1. CdI2-type titanium ditelluride: rev-vdW-DF2 magnetic moment per atom 0.00 μB per atom
2. ordered Mg0.5Zn0.5O in R-3m, -4.5% equibiaxial strain in (0001), other strain components zero: r2SCAN meta-GGA computed bandgap energy 3.93 eV; vs measured: Mg0.5Zn0.5O (alloy): band gap = 4.5 eV (film, metastable solid solution)
3. TaB4 (tantalum tetraboride) in C2/m: r2SCAN meta-GGA theoretical density 9.06 g/cm³, cohesive energy per atom 6.88 eV/atom, N(EF) 0.198 per eV per atom
4. CuMnFeTe3 in Imm2, transition: Néel: r2SCAN linear response θCW (linear response) -657 K
5. half-Heusler ScPtSb: PET-OMAD, Reuss's bound at 300 K (on a structure that the potential relaxed and DFT didn't) Reuss-averaged bulk modulus BR at 300 K (ML potential) 114 GPa
6. GaAl3N4 in Pm, -1% uniaxial strain along [100]: DFT (PBE) cell volume per atom 10.8 A^3/atom
7. GaSiAsS in P-6m2: r2SCAN+rVV10 theoretical density 3.80 g/cm³, formation energy with respect to competing phases 70 meV/atom, cohesive energy per atom 3.93 eV/atom
8. Sr2LuPaO6 in P21/c: r2SCAN meta-GGA theoretical density 7.38 g/cm³, formation energy with respect to competing phases -31 meV/atom, cohesive energy per atom 6.78 eV/atom
9. VCrH4 in P4/mmm: r2SCAN meta-GGA maximum magnetic moment on an individual atom 2.15 μ_B, magnetization 0.00 T, absolute spin polarisation at the Fermi level 0.0 %
10. LiBeSb in P4/nmm: DFT (PBEsol) softest optical mode frequency at q = 0 (negative if unstable) 23.87 1/cm
11. TiNbAl6 in Cmmm: r2SCAN meta-GGA computed bandgap energy 0.00 eV
12. tiemannite (mercury selenide): HSEsol computed bandgap energy 0.00 eV; vs measured: band gap = 0.0 eV (zero-gap material)
13. K2BaAu3Sb3 in P63/mcm: r2SCAN+rVV10 net transport spin polarization along the majority-spin direction 0.0 %, √⟨v_F²⟩ 5.85 10⁵ m/s, minimum plasma energy ħω_p over all directions 0.57 eV, electron mean free path–resistivity product λρ_0 25.4 10⁻¹⁶ Ω m², resistivity times electron mean free path along the axis where the product is smallest 17.4 10⁻¹⁶ Ω m², ρ × λ (worst-case axis) 304.7 10⁻¹⁶ Ω m²
14. Ba3Fe2O8 in C2: r2SCAN meta-GGA cell volume per atom 15.5 A^3/atom
15. Rb2Ba(O2)2 in I-42d: HSE06 hybrid DFT computed direct band gap 4.62 eV
16. hcp cadmium in P63/mmc: DFT (PBEsol) bulk modulus B 57 GPa; vs measured: bulk modulus = 46.7 GPa (hcp)
17. ZrTaC2 in P63/mmc: r2SCAN meta-GGA cell volume per atom 12.0 A^3/atom
18. CsCl-type MgPd, biaxial ε∥ = -1%, (001) plane: DFT (PBEsol) (remark: doubtful) mean Fermi speed 6.236 10⁵ m/s, ΔE vs. the undeformed cell -2.140 meV/atom
19. KCo2ScS4 in P-3m1: r2SCAN, by a search for non-collinear orders net magnetisation with non-collinear spins allowed 0.00 μB per formula unit
20. NaCaIBr2 in Cmcm: r2SCAN meta-GGA theoretical density 3.59 g/cm³, formation energy with respect to competing phases 38 meV/atom, cohesive energy per atom 3.36 eV/atom
21. B2NP in Cm, uniaxial [010] strain of +0.75%: PET-OMat-S+D3(BJ) (machine-learned potential) cell volume per atom 9.5 A^3/atom
22. Cd2OCl2 in P-3m1: r2SCAN+rVV10 interlayer slip barrier per unit area 1.07 meV/Å², energy barrier for interlayer sliding at the more resistant gap if two exist 1.07 meV/Å²
23. RbCu2As4 in Cmce, element: Rb: PBEsol, harmonic PBEsol frequency of the lowest zone-center optical mode (imaginary given as negative) 41 1/cm, ω_max(Γ) (PBEsol, no NAC) 269 1/cm, lowest cell-doubling zone-boundary phonon frequency from PBEsol (imaginary frequencies given as negative) 25 1/cm, most negative imaginary-mode wavenumber calculated with the PBEsol functional (0 if none) 0 1/cm, highest phonon frequency calculated with PBEsol 269 1/cm, average phonon wavenumber in GGA-PBEsol 139 1/cm
24. Cs2HfF6 (cesium hexafluorohafnate) in P-3m1: r2SCAN meta-GGA high-frequency dielectric constant ε∞ (r2SCAN) 2.23
25. zircon scandium vanadate: an independent-particle absorption spectrum (r2SCAN, shifted to HSE06's gap) variation of the optical absorption onset with polarisation 0.03 eV, abs. coeff. (589 nm) 0.00 per μm, Δn(589 nm) 0.181, computed absorption onset offset E_onset − Eg 0.50 eV
26. CoTe2, sheet, two layers, turned 180°, Te over Te: r2SCAN meta-GGA computed bandgap energy 0.00 eV
27. Gd2Rh11H7 in P4/mmm: r2SCAN meta-GGA theoretical density 10.37 g/cm³, cohesive energy per atom 4.43 eV/atom, N(EF) 0.69 per eV per atom
28. KAcNb2O7 in Cc: r2SCAN meta-GGA magnetic moment per atom 0.00 μB per atom
29. B1 potassium fluoride, biaxial ε∥ = +1%, (001) plane: PBEsol+D3 ΔE vs. the undeformed cell 0.490 meV/atom, half-trace of the in-plane stress tensor (compression negative) 0.757 GPa
30. Cs2PtSn in Cmcm: r2SCAN meta-GGA theoretical density 5.42 g/cm³, cohesive energy per atom 2.83 eV/atom, N(EF) 0.677 per eV per atom
31. Au2BrCl in Pmma, temperature: 300, carriers: holes, doping: 19: AMSET in r2SCAN with spin-orbit coupling p-type carrier mobility at 300 K computed with AMSET 51 cm² V⁻¹ s⁻¹, Seebeck coefficient calculated with AMSET at 300 K and a hole concentration of 10¹⁹ cm⁻³ 289 μV/K
32. HgWO4 (mercury tungstate) in C2/c: r2SCAN+D4 theoretical density 9.19 g/cm³, formation energy with respect to competing phases 6 meV/atom; vs measured: density = 9.212 g/cm³ (monoclinic)